Computed values

We ran r²SCAN+U, by a search for non-collinear orders on CuFe3O5 in P-62m and found that its total magnetization from a noncollinear calculation is 0.00 μB per formula unit.